Calculated properties

[DFT-r2SCAN] orthorhombic Al1 Au1 Nb1 Ti1 in Pmmm, orthorhombic: unscreened plasma energy of the conduction electrons = 3.44 eV, smallest eigenvalue of the unscreened plasma frequency tensor = 3.18 eV, lowest plasmon energy = 17.48 eV, plasmonic quality factor −ε1/ε2 at 633 nm = 0.09, αs (opaque sample) = 41 %, visible light transmittance of a 10 nm film = 29 %
[r2SCAN+rVV10] monoclinic Li1 Na3 Te6 U2 in C2/m, monoclinic: energy above the hull (EAH) = 11 meV atom⁻¹, E_coh per atom = 3.78 eV atom⁻¹, calculated density = 5.88 g/cm^3, SOC-corrected formation energy = -1.109 eV atom⁻¹
[mBEEF] rutile NbO2 in P4_2/mnm, tetragonal: D(E) averaged from about 0.2 eV below to about 0.2 eV above EF = 0.446 states/eV per atom, E − E(I41/a) = 60.15 meV atom⁻¹
[r2SCAN with HSE06 band edges] monoclinic O9 Te2 V2 in P2_1/c, monoclinic, missing O atom, reduced coordinates (0.19, 0.64, 0.95), position 4e (remark: further charges may be stable): no-phonon line energy for hole trapping by the defect in charge state +1 = 2.10 eV, lattice relaxation energy for hole capture by the +1 charge state = 0.86 eV, average phonon energy ⟨ħω⟩ for hole trapping at a defect of charge +1 = 74 meV, lower bound on the Huang–Rhys factor S for hole capture in charge state +1 = 11.7, ΔEb (classical, nonradiative hole capture, q = +1) = 0.44 eV, luminescence peak if a centre of charge +1 captures a hole radiatively = 1.24 eV
[DFT-PBEsol] Sc3Mo4 in I4/mmm, (100) surface, 7.9 Å film: D(E) averaged from about 0.2 eV below to about 0.2 eV above EF = 1.499 states/eV per atom
[DFT-HSE06] amorphous GaO (atomic ratio Ga:O = 40:60), Ta on the Ga site (remark: this method missed its lab check; a learned potential made the glass): standard deviation of the site distribution of vertical levels for the +1 to +2 transition, referenced to the valence band top = 0.26 eV, standard deviation of the site distribution of vertical levels for the 0 to +1 transition, referenced to the valence band top = 0.54 eV
[DFT-HSE06] monoclinic HfO2 in P2_1/c, monoclinic, Ba on the Hf site complexed with Mg on the Hf site: spin magnetic moment in the -4 charge state = 0 Bohr magnetons
[DFT-r2SCAN] ErOsB4 in Pbam: unscreened plasma energy of the conduction electrons = 3.00 eV, smallest eigenvalue of the unscreened plasma frequency tensor = 2.70 eV, lowest plasmon energy = 21.94 eV, αs (opaque sample) = 55 %, visible light transmittance of a 10 nm film = 34 %, width of the hyperbolic region = 0.00 eV